{"compound": "BaSb2O6", "space_group": "P-31m, #162", "system": "with the lattice vectors of PbSb2O6", "method": "DFT-PBEsol", "lowest ω_opt(Γ) (< 0 if imaginary) [1/cm]": 98.91, "one-third of the trace of the high-frequency dielectric tensor": 3.599, "directionally averaged long-wavelength refractive index": 1.897, "linear birefringence (e-ray index minus o-ray index)": -0.150}
{"compound": "Ta6Cu3Ag", "space_group": "Amm2, #38", "method": "PET-OMAD-S (machine-learned potential)", "lowest ω_opt(Γ) (< 0 if imaginary) [1/cm]": 46.76}
{"compound": "LaMgAg2In2", "space_group": "P-3m1, #164", "method": "PET-MAD-S 1.6 (machine-learned potential)", "lowest ω_opt(Γ) (< 0 if imaginary) [1/cm]": 50.58}
{"compound": "FeN4", "space_group": "P-1", "system": "-1% biaxial strain in the (001) plane", "method": "DFT-r2SCAN", "lowest ω_opt(Γ) (< 0 if imaginary) [1/cm]": 332.4}
{"compound": "MgZnS2", "space_group": "I-42d, #122", "system": "P = 1 GPa", "method": "DFT-r2SCAN", "lowest ω_opt(Γ) (< 0 if imaginary) [1/cm]": 101.6, "one-third of the trace of the high-frequency dielectric tensor": 4.512, "directionally averaged long-wavelength refractive index": 2.124, "linear birefringence (e-ray index minus o-ray index)": 0.015}
{"compound": "Rb2LaScS4", "space_group": "P2/m, #10", "method": "r2SCAN+D3(BJ)-ATM", "lowest ω_opt(Γ) (< 0 if imaginary) [1/cm]": 60.83, "one-third of the trace of the high-frequency dielectric tensor": 4.742, "directionally averaged long-wavelength refractive index": 2.178}
{"compound": "LiSbF6", "space_group": "Fm-3m", "method": "SevenNet-l3i5 (machine-learned potential)", "lowest ω_opt(Γ) (< 0 if imaginary) [1/cm]": -41.93}
{"compound": "Re2S3Te", "space_group": "Pm, #6", "method": "rVV10", "lowest ω_opt(Γ) (< 0 if imaginary) [1/cm]": 106.4}
{"compound": "BaMg2O3", "space_group": "Immm, #71", "system": "P = 12 GPa", "method": "DFT-PBEsol", "lowest ω_opt(Γ) (< 0 if imaginary) [1/cm]": 132.8, "one-third of the trace of the high-frequency dielectric tensor": 3.890, "directionally averaged long-wavelength refractive index": 1.972}
{"compound": "Cd2SSe", "space_group": "I41/amd", "method": "DFT-r2SCAN", "lowest ω_opt(Γ) (< 0 if imaginary) [1/cm]": 50.17}
{"compound": "Mg3AuN", "space_group": "Pm-3m, #221", "method": "DFT-PBEsol", "lowest ω_opt(Γ) (< 0 if imaginary) [1/cm]": 118.9, "electron-phonon coupling parameter": 0.289, "electronic MFP λe (T = 300 K) [nm]": 14.31}
{"compound": "Ba2SSe", "space_group": "P4/mmm, #123", "method": "DFT-PBEsol", "lowest ω_opt(Γ) (< 0 if imaginary) [1/cm]": 56.35, "one-third of the trace of the high-frequency dielectric tensor": 5.244, "lattice thermal conductivity (κxx + κyy + κzz)/3 at 300 K [W m-1 K-1]": 4.461, "300 K lattice thermal conductivity (LTC) transverse to the c axis [W m-1 K-1]": 4.489, "c-axis lattice thermal conductivity at 300 K [W m-1 K-1]": 4.405, "mean phonon thermal conductivity κph at 300 K, excluding phonon-isotope scattering [W m-1 K-1]": 4.493}
{"compound": "La2Mn2O3Te2", "space_group": "I4/mmm, #139", "system": "biaxially strained by -1.6% in the (100) plane", "method": "DFT-PBEsol", "lowest ω_opt(Γ) (< 0 if imaginary) [1/cm]": 55.92}
{"compound": "Ga5PAsSb3", "space_group": "R3m, #160", "system": "ε_[11-20] = +1%, uniaxial", "method": "PET-OMat-S (machine-learned potential)", "lowest ω_opt(Γ) (< 0 if imaginary) [1/cm]": 34.17}
{"compound": "KGa2F7", "space_group": "Cmmm, #65", "system": "with the lattice vectors of KSc2F7", "method": "DFT-r2SCAN", "lowest ω_opt(Γ) (< 0 if imaginary) [1/cm]": -109.1, "one-third of the trace of the high-frequency dielectric tensor": 2.296, "directionally averaged long-wavelength refractive index": 1.515}
{"compound": "Ca2AlF8", "space_group": "C2/m", "system": "+3% shear strain between [100] and [010]", "method": "DFT-HSE06", "lowest ω_opt(Γ) (< 0 if imaginary) [1/cm]": 89.69}
{"compound": "MgZn3Se4", "space_group": "R3m, #160", "system": "with the lattice vectors of CdZn3Se4", "method": "DFT-r2SCAN", "lowest ω_opt(Γ) (< 0 if imaginary) [1/cm]": 41.39}
{"compound": "Sr3Al2As3P", "space_group": "C2, #5", "system": "ε_[100] = +1.2%, uniaxial", "method": "DFT-r2SCAN", "lowest ω_opt(Γ) (< 0 if imaginary) [1/cm]": 59.10}
{"compound": "Zn2STe", "space_group": "P3m1, #156", "system": "ε_[11-20] = +3%, uniaxial", "method": "PBE0-1/3", "lowest ω_opt(Γ) (< 0 if imaginary) [1/cm]": 37.27}
{"compound": "Ca2SeF2", "space_group": "I4/mmm", "method": "DFT (LDA)", "lowest ω_opt(Γ) (< 0 if imaginary) [1/cm]": 105.9}
{"compound": "HfSn4S6Se4", "space_group": "P3m1, #156", "system": "biaxially strained by +1.5% in the (0001) plane", "method": "rVV10", "lowest ω_opt(Γ) (< 0 if imaginary) [1/cm]": 13.78}
{"compound": "Rb2TlI3", "space_group": "Immm", "method": "DFT-HSE06", "lowest ω_opt(Γ) (< 0 if imaginary) [1/cm]": 17.84}
{"compound": "HfTe", "space_group": "I41md, #109", "method": "PET-OMat-S (machine-learned potential)", "lowest ω_opt(Γ) (< 0 if imaginary) [1/cm]": 89.39}
{"compound": "InGa3AlN5", "space_group": "R3m", "method": "SevenNet-l3i5 (machine-learned potential)", "lowest ω_opt(Γ) (< 0 if imaginary) [1/cm]": 67.50}